Computed values

| formula | space group | functional | volume of the unit cell (hexagonal axes) [Å³] | number of atoms in the cell |
|---|---|---|---|---|
| Ba3Sc4O9 | R-3m | DFT (PBE) | 704.6 | 48 |